{"compound": "CsRuHgAs", "space_group": "P4/nmm", "method": "r2SCAN meta-GGA", "electron-phonon resistivity at room temperature along the direction of highest conductivity [micro-ohm cm]": 30.58, "ratio of the largest to the smallest principal resistivity": 93.62, "phonon-limited resistivity at 77 K from the Ziman formula (r2SCAN) [micro-ohm cm]": 10.61, "phonon-limited temperature coefficient of resistivity α (r2SCAN, 300 K) [% per K]": 0.34, "τ_Drude (300 K, r2SCAN) [fs]": 10.6, "unscreened plasma frequency ωp from the r²SCAN functional [eV]": 3.18}